Computed values

r²SCAN+rVV10 shifted to the HSE06 gap gives LiRb₃Se₂ in Ibam a direct absorption onset at α = 1 μm⁻¹ of 2.79 eV, a theoretical offset of the absorption onset above the band gap of 0.13 eV, a direct absorption onset at α = 10 μm⁻¹ of 3.62 eV, a direct absorption coefficient at 589 nm of 0.00 per μm and a theoretical maximum power conversion efficiency of a 0.5 μm thick solar cell from direct absorption of 6.9 %. r²SCAN shifted to the HSE06 gap gives La₄Ge₃S₁₂ in R3c a direct absorption onset at α = 1 μm⁻¹ of 3.15 eV, a theoretical offset of the absorption onset above the band gap of 0.14 eV, a direct absorption onset at α = 10 μm⁻¹ of 3.77 eV, a direct absorption coefficient at 589 nm of 0.00 per μm and a theoretical maximum power conversion efficiency of a 0.5 μm thick solar cell from direct absorption of 2.9 %. r²SCAN shifted to the HSE06 gap predicts that thallium selenate in P2₁2₁2₁ has a direct absorption onset at α = 1 μm⁻¹ of 4.64 eV, a theoretical offset of the absorption onset above the band gap of 0.05 eV, a direct absorption onset at α = 10 μm⁻¹ of 4.71 eV, a direct absorption coefficient at 589 nm of 0.00 per μm and a theoretical maximum power conversion efficiency of a 0.5 μm thick solar cell from direct absorption of 0.0 %. r²SCAN shifted to the HSE06 gap predicts that anhydrite III (calcium sulfate) in P6₄22 has a direct absorption onset at α = 1 μm⁻¹ of 8.51 eV, a theoretical offset of the absorption onset above the band gap of 0.90 eV, a direct absorption onset at α = 10 μm⁻¹ of 8.98 eV, a direct absorption coefficient at 589 nm of 0.00 per μm and a theoretical maximum power conversion efficiency of a 0.5 μm thick solar cell from direct absorption of 0.0 %.